{"formula": "LaTeCl", "sg": "P4/nmm", "xc": "HSE06+D3", "cell volume [Å³]": 162.6, "number of atoms in the cell": 6, "volume per atom [Å³]": 27.10}
{"formula": "InGa7Se8", "sg": "P3m1", "xc": "PET-OMAD-S+D3(BJ) (machine-learned potential)", "unit cell volume [Å³]": 374.1, "number of atoms in the cell": 16, "volume per atom [Å³]": 23.38}
{"formula": "Ba2AuN", "sg": "R3m", "xc": "GGA-PBEsol", "unit cell volume (hexagonal axes) [Å³]": 320.5, "number of formula units Z": 3}
{"formula": "Sc-Au-In compound Sc2AuIn", "sg": "P4/mmm", "xc": "GGA-PBEsol", "unit-cell volume [Å³]": 81.48, "number of formula units Z": 1}
{"formula": "Na2GeO3", "sg": "Cmc21", "xc": "GGA-PBEsol", "cell volume [Å³]": 336.5, "number of formula units Z": 4}
{"formula": "InGaAsSb", "sg": "P3m1", "xc": "PET-MAD-S 1.6 (machine-learned potential)", "cell volume V [Å³]": 344.3, "number of atoms in the cell": 12}
{"formula": "Cu-Al compound CuAl", "sg": "P3m1", "xc": "GGA-PBE", "conventional cell volume (4 atoms) [Å³]": 56.25}
{"formula": "LiAg2Sn", "sg": "Pm-3m", "xc": "MACE-MPA-0 (machine-learned potential)", "cell volume V [Å³]": 298.3, "number of formula units Z": 4}